Computed values

Formula	Space group	System	Method	Remark	Result
SrWO₄	P4/nbm, #125	Cl_O	r²SCAN with HSE06 band edges	further charges may be stable	zero-phonon line for hole capture in charge state 0 3.52 eV; relaxation energy for hole capture in charge state 0 0.78 eV; average phonon energy for hole capture in charge state 0 71 meV; lower bound on the electron–phonon coupling strength (Huang–Rhys S) for hole capture at defect charge 0 10.9; classical barrier ΔEb for non-radiative hole capture in the 0 charge state 2.41 eV; PL peak position for radiative hole capture by the 0 charge state 2.74 eV
Sr₂AgAuO₄	C2/m, #12	T = 300 K	r2SCAN	-	κL along a 7.5 W/(m·K); b-direction phonon thermal conductivity kph 5.4 W/(m·K); κL along c 5.0 W/(m·K)
PdSiTe₄	Cmc2₁, #36	-	r²SCAN+rVV10	-	ρ × λ (worst axis) 100 ×10⁻¹⁶ Ω m²
BaCuPS₄	I4̄, #82	-	LDA	-	calculated lowest direct bandgap 2.158 eV
CaMg₂SbN	P4/mmm, #123	T = 300 K	r2SCAN	-	3rd-order/2nd-order force ratio in percent for thermal displacements with classical statistics 14; percent 4-phonon contribution to τ⁻¹ of heat-carrying phonons 16; coherences' conductivity κC as a percentage of total lattice thermal conductivity 4
CsBi2Br7	P-1	(001) surface, ending in Br over Br and Bi, from the bulk band edges	HSE06	-	surface EA 3.97 eV
MnFe₃(PO₄)₄	Pm, #6	-	r²SCAN+U	-	elastic shear modulus 50.5 GPa; tensile modulus 118 GPa; Poisson coefficient 0.17; density 3.64 g cm⁻³; hydrostatic bulk modulus 59.4 GPa; Ranganathan–Ostoja-Starzewski anisotropy index 0.49
Sc₆AlGaSi₄	C2/m, #12	under biaxial strain of +1.6% in the (001) plane	r2SCAN	-	calculated band gap Eg 0.00 eV
ZnBr2	-	sheet	HSE06@PBE	-	calculated band gap Eg 4.74 eV
Mg₂Pb₃Se₃S₂	Imm2, #44	-	PBEsol	-	ΔEf -0.79 eV atom⁻¹
ScRh₂B₃	Cmcm, #63	-	r2SCAN	-	NN B–B separation 1.77 Å; dNN(Rh–B) 2.14 Å; dNN(Sc–B) 2.51 Å
AlB₂P₂Sb	P3m1, #156	-	r2SCAN	-	cell volume per atom 16.8 A^3/atom